First-principles data

Cd3SnSe4 (space group I-42m), +2% uniaxial strain along [100], other dimensions held; MACE-MPA-0 (machine-learned potential) (remark: without LO-TO splitting); highest-frequency Γ mode without LO–TO splitting: 146 cm^-1
lanthanum manganese rhodium oxide LaMn$_3$Rh$_4$O$_{12}$ (space group Im$\bar{3}$, #204); r2SCAN+U (remark: has imaginary modes; without LO-TO splitting); highest-frequency Γ mode without LO–TO splitting: 659 cm^-1
Mg-Rh-Ni compound Mg$_3$Rh$_2$Ni (space group Cmmm, #65); PET-OMat-S (machine-learned potential) (remark: without LO-TO splitting); highest-frequency Γ mode without LO–TO splitting: 326 cm^-1
CdZn$_2$S$_2$Se (space group I$\bar{4}$m2, #119), at 3 GPa; PBEsol (remark: without LO-TO splitting); highest-frequency Γ mode without LO–TO splitting: 323 cm^-1